compound & space group & case & theory & remark & result \\
\hline
Hg$_3$Zn$_2$STe$_4$ & Cm, no. 8 & - & PET-MAD-S 1.6 (machine-learned potential) & - & isotropic shear modulus μ (Hill approximation) 17.02 GPa; E$_{Hill}$ 45.28 GPa; polycrystalline Poisson's ratio ν (Hill average) 0.330; longitudinal sound velocity v$_l$ (polycrystalline) 3.107 km/s; polycrystalline transverse sound velocity 1.566 km/s; elastic Debye temperature θ$_D$ 167.3 K \\
Te in place of Si at the interface of C54-TiSi2(111) on Si(001) & - & 0.56×10¹⁴ per cm² & DFT-r2SCAN & an idealized interface; this method failed its lab check & segregation energy from bulk Si -2.05 eV; E$_{seg}$ (bulk C54-TiSi$_2$ → interface) -1.25 eV; change in n-type Schottky barrier height (doped − undoped) -0.04 eV \\